At the PBEsol+DMFT level, CoRhAl in F-43m shows an electronic heat capacity coefficient of 70.95 mJ/(mol K²).